DFT results

Calculations on Y₂Rh₆C (yttrium rhodium carbide) (#225) with r2SCAN yield a unit cell volume (Z = 4) of 539.3 Å³ and a volume per atom of 14.98 Å³.

Calculations on the Ba-Al-Sn compound Ba₂Al₇Sn (#115) with PET-OMat-S (machine-learned potential) yield a unit cell volume of 248.3 Å³ and a number of atoms in the cell of 10.

Calculations on RbKLiI₃ (rubidium potassium lithium iodide) (#12) with r2SCAN+rVV10 yield a volume of the conventional unit cell (24 atoms) of 977.3 Å³.

Calculations on the Zr-Nb-Mo-Cu compound ZrNbMoCu (#216) with TM yield a volume of the unit cell (16 atoms) of 267.9 Å³ and a volume per atom of 16.75 Å³.

With PBE+U, we obtain for LiCr₂F₇ (lithium chromium fluoride) (#15) a cell volume of 468.0 Å³, a number of formula units Z of 4 and a volume per atom of 11.70 Å³.

With r2SCAN, we obtain for the W-Zn compound W₄Zn₃ (#8) a volume of the conventional unit cell (Z = 22) of 2338 Å³.

With PBEsol, we obtain for Ge1 Si1 Ti1 Zr1 (#25) a unit cell volume of 65.97 Å³ and a number of formula units Z of 1.

Calculations on Sn₂LaTaO₆ (tin lanthanum tantalum oxide) (#148) with PBEsol yield a volume of the unit cell (hexagonal axes, 30 atoms) of 449.9 Å³ and a volume per atom of 15.00 Å³.

With rVV10, we obtain for Ga2 S3 Se2 (#12) a unit cell volume (Z = 2) of 328.8 Å³.

Calculations on As4 Cd1 Mg1 Si2 (#82) with r2SCAN yield a unit-cell volume (16 atoms) of 378.4 Å³.

Calculations on Na2ScTa2O8 (P4/mmm) with MACE-MPA-0 (machine-learned potential) yield a unit cell volume (13 atoms) of 196.5 Å³.

Calculations on Ni5Ag (Cmmm) with PET-OMat-S (machine-learned potential) yield a volume of the conventional unit cell of 142.6 Å³ and a number of atoms in the cell of 12.

Calculations on Ta₄C₃ (tantalum carbide) (#160) with r2SCAN yield a volume of the unit cell (hexagonal axes) of 258.1 Å³, a number of atoms in the cell of 21 and a volume per atom of 12.29 Å³.

Calculations on Pd2AuSn (Pmmm) with PET-MAD-S 1.6 (machine-learned potential) yield a conventional cell volume (16 atoms) of 271.2 Å³.

Calculations on Cl3 Cs2 Ge1 I3 (#160) with PET-OMAD-S (machine-learned potential) yield a conventional cell volume (hexagonal axes, Z = 3) of 982.6 Å³.

With CHGNet 0.3.0 (machine-learned potential), we obtain for B2 CoAl a unit cell volume of 23.25 Å³ and a number of formula units Z of 1.

With SevenNet-l3i5 (machine-learned potential), we obtain for the Hf-Ir-Pd-In compound Hf₃IrPdIn₃ (#174) a volume of the unit cell (8 atoms) of 163.7 Å³ and a volume per atom of 20.46 Å³.

Calculations on La4O (Pm-3m) with r2SCAN+rVV10 yield a unit cell volume (Z = 1) of 138.0 Å³.

Calculations on the Ta-Ti-Mo compound Ta₂TiMo₉ (#71) with r2SCAN yield a cell volume V of 382.9 Å³ and a number of atoms in the cell of 24.

With GAM, we obtain for Sn2Ge3Se6 (C2) a unit cell volume of 680.4 Å³ and a number of formula units Z of 2.

Calculations on the Zr-Mn-Al-In compound ZrMn₆AlIn₅ (#187) with PBEsol yield a unit cell volume (Z = 1) of 213.2 Å³ and a volume per atom of 16.40 Å³.

With r2SCAN, we obtain for Ge1 O4 Ti1 (#109) a volume of the unit cell of 237.1 Å³ and a number of formula units Z of 4.

Calculations on In2GaN3 (P3m1) with PET-OMat-S (machine-learned potential) yield a conventional cell volume (Z = 2) of 175.7 Å³ and a volume per atom of 14.64 Å³.

Calculations on ZnSnF₆ (zinc tin fluoride) (#148) with PBE yield a volume of the conventional unit cell (hexagonal axes, Z = 3) of 353.8 Å³.

With r2SCAN, we obtain for the Mo-Mn-Ni compound MoMn₂Ni₉ (#123) a cell volume V of 136.3 Å³ and a number of formula units Z of 1.

Calculations on HfZr3Sn2C2 (P3m1) with r2SCAN yield a volume of the conventional unit cell of 143.0 Å³, a number of formula units Z of 1 and a volume per atom of 17.88 Å³.

With vdW-DF-cx, we obtain for Ge2Sb2Te2Se3 (P-3m1) a cell volume (Z = 1) of 237.3 Å³.

With r2SCAN, we obtain for Bi1 O6 Te1 Ti1 (#163) a unit-cell volume of 240.5 Å³, a number of atoms in the cell of 18 and a volume per atom of 13.36 Å³.

With B3LYP, we obtain for Tl₄Nb₂S₁₁ (thallium niobium sulfide) (#2) a unit cell volume (Z = 2) of 1063 Å³.

Calculations on La7 O48 Rh1 Sb8 Ti8 (#149) with r2SCANh yield a unit cell volume of 937.4 Å³ and a number of formula units Z of 1.

With PBE0, we obtain for Ag₂Cu₂TiTe₄ (silver copper titanium telluride) (#121) a conventional cell volume of 487.2 Å³, a number of formula units Z of 2 and a volume per atom of 27.07 Å³.

With r2SCAN+U+rVV10, we obtain for Cs₂NaVCl₆ (cesium sodium vanadium chloride) (#225) a conventional cell volume (40 atoms) of 1080 Å³ and a volume per atom of 27.00 Å³.